First-principles data

Cs2AgRuCl6 (space group P-3m1) by r2SCAN+rVV10 -> net magnetic moment 0.10 μB/atom
Ga5Si (space group R-3m) by r²SCAN -> net magnetic moment 0.00 μB/atom
cubic Au₂HfAl (space group Fm-3m) by r²SCAN -> net magnetic moment 0.00 μB/atom
cubic Ba₆ZrO₈ (space group Fm-3m) by r²SCAN -> net magnetic moment 0.00 μB/atom
triclinic Y₂VTe₅ (space group P-1) by r2SCAN+rVV10 (remark: the magnetic order is undecided) -> net magnetic moment 0.25 μB/atom
orthorhombic Ca₂GaSn (space group Amm2) by r²SCAN -> net magnetic moment 0.00 μB/atom
rhombohedral SrOsF₆ (space group R-3m) by r2SCANh -> net magnetic moment 0.25 μB/atom
monoclinic Ti₂MoTe₆ (space group C2/m) by r2SCAN+rVV10 -> net magnetic moment 0.00 μB/atom
tetragonal Ti₂MoMn₃ (space group P4/mmm) by r²SCAN -> net magnetic moment 0.13 μB/atom
Ir2AsPO8 (space group Imm2) by WC -> net magnetic moment 0.00 μB/atom
monoclinic MnO₄ (space group P2/m), (100)-layered antiferromagnetic order by LDA -> net magnetic moment 0.00 μB/atom
tetragonal Sr₂Rh₄InBi₃ (space group P-4m2) by r²SCAN -> net magnetic moment 0.00 μB/atom
trigonal TlGa₁₅S₁₆ (space group P3m1) by HSE06+D3 -> net magnetic moment 0.00 μB/atom
Hf3SiO8 (space group I-42m) by r²SCAN -> net magnetic moment 0.00 μB/atom
orthorhombic NbCo₆Al₅(0 1 0) surface (space group Cmmm), slab thickness = 18.3 Å by r²SCAN -> net magnetic moment 0.22 μB/atom
tetragonal Sr₂IrNiO₆ (space group I4/m) by optB86b-vdW -> net magnetic moment 0.48 μB/atom